Calculated properties

At the r²SCAN level, CsKBiF6 (P-31c) shows an electrons per atom (filled shells, Cs 5p) of 6.0, a band centre from the valence band top (filled shells, Cs 5p) of -6.28 eV, an electrons per atom (filled shells, K 3p) of 6.0, a band centre from the valence band top (filled shells, K 3p) of -11.44 eV, an electrons per atom (filled shells, Bi 6s) of 1.5 and a band centre from the valence band top (filled shells, Bi 6s) of -8.13 eV.
At the HSE06 level, a Mg substitutional on Hf complexed with a Sc substitutional on Hf (MgHf–ScHf) in hafnium zirconium oxide HfZrO4 (Pc, monoclinic) (an ordered alloy) (remark: the host may rearrange around Mg_Hf(0)) shows a binding energy (positive if they attract) (Mg_Hf(0) + Sc_Hf(-1) → Mg_Hf–Sc_Hf(-1)) of 0.97 eV.